Within HSE06 hybrid DFT, LiAg3Mg4Zn4Al4O16 (C2/m, No. 12) is found to have a calculated band-gap energy of 3.10 eV.
FeAl4N5 (I-4, No. 82) was studied in HSE06 hybrid DFT, where its calculated band-gap energy equals 3.32 eV.
C7H8N4S (P21, No. 4) (under biaxial strain of -3% in the (001) plane) was studied in rVV10, where its calculated band-gap energy equals 2.40 eV.
Within HSE06 hybrid DFT, AgPN2 (I-42d, No. 122) is found to have a calculated band-gap energy of 3.37 eV.